DFT results

With DFT-PBEsol, we obtain for monoclinic AlNbO4 a cell volume V of 281.9 Å³ and a number of atoms in the cell of 24. Calculations on CsAlS3 [P21/c] with r²SCAN+rVV10 yield a cell volume V (Z = 4) of 558.6 Å³. With DFT-PBEsol, we obtain for AgCsS3 [C2/c] a cell volume V of 536.4 Å³, a number of formula units Z of 4 and a volume per atom of 26.82 Å³. With DFT-HSE06, we obtain for Al2O3 [P6_3/mmc] a cell volume V of 89.96 Å³, a number of formula units Z of 2 and a volume per atom of 8.996 Å³. Calculations on SbZr3 [Pmmn] with PET-MAD-S 1.6 (machine-learned potential) yield a cell volume V of 178.1 Å³ and a number of formula units Z of 2. With DFT-HSE06, we obtain for Co2La6Pd [P-31m] a cell volume V of 302.0 Å³ and a number of atoms in the cell of 9. With PET-OMAD-S (machine-learned potential), we obtain for AlGaInP3 [P3m1] a cell volume V of 263.3 Å³ and a number of formula units Z of 2. With DFT-r2SCAN, we obtain for As3MnZr5 [P6_3/mcm] a cell volume V (18 atoms) of 332.3 Å³ and a volume per atom of 18.46 Å³.